La2Ni3AuAs4 (P-4m2) by DFT (r2SCAN) => plasma frequency 3.24 eV, vF,rms 4.17 ×10⁵ m/s, resistivity–mean free path product (ρλ) 21.3 ×10⁻¹⁶ Ω m², lowest plasma frequency ωp 2.75 eV, highest plasma frequency ωp in any direction 3.46 eV, resistivity scaling figure of merit ρλ for the best axis 18.5 ×10⁻¹⁶ Ω m²
N5VW3 (Cm) by DFT (r2SCAN) => calculated density 11.89 g cm⁻³, average nearest-neighbour interatomic distance 2.028 angstrom, unit cell dimension a 9.483 angstrom, lattice parameter b 4.062 angstrom, lattice parameter c 6.518 angstrom, cell angle beta (conventional cell) 131.6 deg